With r2SCAN meta-GGA, we obtain for the barium hafnium rhenium nitride Ba2HfReN5 (#62) a cell volume V of 605.2 Å³ and a number of atoms in the cell of 36.

Calculations on the Ti-Co-Ag compound Ti3Co2Ag3 (#189) with DFT (PBEsol) yield a cell volume V (Z = 1) of 117.1 Å³.

With r2SCAN meta-GGA, we obtain for B2 LaHg a cell volume V (Z = 1) of 59.34 Å³ and a volume per atom of 29.67 Å³.

With PBEsol+D3(BJ), we obtain for NaLiSO (#156) a cell volume V (8 atoms) of 125.3 Å³ and a volume per atom of 15.66 Å³.

Calculations on Hg3Zn3Te4Se2 (#8) with PET-MAD-S 1.6 (machine-learned potential) yield a cell volume V of 716.8 Å³ and a number of formula units Z of 2.

With r2SCAN meta-GGA, we obtain for the scandium iron rhodium boride Sc2FeRh5B2 (#127) a cell volume V of 261.8 Å³ and a number of formula units Z of 2.

With r2SCAN+D3(BJ), we obtain for the rubidium palladium hydride Rb2PdH2 (#139) a cell volume V (10 atoms) of 228.5 Å³.

Calculations on the Ta-Nb-Pt compound TaNb3Pt12 (#42) with r2SCAN meta-GGA yield a cell volume V of 1000 Å³, a number of formula units Z of 4 and a volume per atom of 15.63 Å³.

With DFT (PBEsol), we obtain for Be4CdS5 (P3m1) a cell volume V of 319.8 Å³ and a number of atoms in the cell of 20.

Calculations on the rubidium uranium oxide RbUO3 (#221) with SevenNet-l3i5 (machine-learned potential) yield a cell volume V of 82.98 Å³ and a number of formula units Z of 1.

With r2SCAN meta-GGA, we obtain for Nb7B4C4 (#71) a cell volume V (Z = 2) of 327.9 Å³.

With r2SCAN+U, we obtain for the chromium tungsten oxide Cr2WO6 (#60) a cell volume V (Z = 4) of 369.0 Å³ and a volume per atom of 10.25 Å³.

With rev-vdW-DF2, we obtain for WMo3S2Se6 (#156) a cell volume V (12 atoms) of 238.1 Å³.

Calculations on the hafnium tantalum carbide Hf2TaC (#164) with r2SCAN meta-GGA yield a cell volume V (Z = 1) of 67.16 Å³.

With DFT (PBEsol), we obtain for the magnesium cadmium zinc oxide Mg2Cd3ZnO6 (#10) a cell volume V (Z = 1) of 141.8 Å³.

Calculations on the lead germanide PbGe3 (#63) with SevenNet-0 (machine-learned potential) (remark: doubtful: it relaxed to a cell whose proportions differ from the given one's by over 8%) yield a cell volume V (16 atoms) of 468.7 Å³.

With r2SCAN+rVV10, we obtain for Ge2SiSe4Br4 (P2221) a cell volume V of 701.8 Å³ and a number of formula units Z of 2.

Calculations on the uranium nickel phosphide UNiP2 (#129) with BEEF-vdW (remark: doubtful) yield a cell volume V (8 atoms) of 129.2 Å³.

Calculations on the Ru-Ir-Co compound Ru5Ir6Co (#71) with DFT (PBEsol) yield a cell volume V (24 atoms) of 322.9 Å³.

With DFT-LDA, we obtain for ordered Ge0.25Sn0.75 (#122) a cell volume V of 479.7 Å³ and a number of atoms in the cell of 16.

Calculations on Ag4ZnAl7 (P-3m1) with r2SCAN meta-GGA yield a cell volume V (12 atoms) of 195.0 Å³ and a volume per atom of 16.25 Å³.

Calculations on Pt4GeSi3 (#36) with DFT (PBE) yield a cell volume V of 505.6 Å³, a number of formula units Z of 4 and a volume per atom of 15.80 Å³.

With DFT (PBEsol), we obtain for the Ba-Sr-Ag compound BaSr2Ag6 (#191) a cell volume V of 237.9 Å³, a number of formula units Z of 1 and a volume per atom of 26.43 Å³.

With r2SCAN meta-GGA, we obtain for MnCoSn (P63/mmc) a cell volume V of 90.24 Å³ and a number of atoms in the cell of 6.

With r2SCAN+rVV10, we obtain for the cesium copper gold chloride Cs2CuAuCl6 (#139) a cell volume V of 539.4 Å³ and a number of atoms in the cell of 20.

Calculations on the Ba-Bi compound Ba2Bi3 (#12) with optB88-vdW yield a cell volume V (10 atoms) of 410.7 Å³.

Calculations on the Y-Ru compound Y3Ru (#62) with r2SCAN meta-GGA yield a cell volume V (16 atoms) of 429.6 Å³.

With DFT (PBE), we obtain for tetragonal tungsten silicide a cell volume V (Z = 2) of 81.93 Å³.

With r2SCAN meta-GGA, we obtain for Hf2Zr2CN3 (#156) a cell volume V of 96.68 Å³ and a number of formula units Z of 1.

With MACE-MPA-0 (machine-learned potential), we obtain for B2 FeRh (Pm-3m) a cell volume V of 27.45 Å³, a number of formula units Z of 1 and a volume per atom of 13.72 Å³.

Calculations on Al3PAsSb (#44) with PET-OMat-S (machine-learned potential) yield a cell volume V (12 atoms) of 295.6 Å³.

With DFT (PBEsol), we obtain for Lu2SbBi (#166) a cell volume V (hexagonal axes) of 334.2 Å³, a number of formula units Z of 3 and a volume per atom of 27.85 Å³.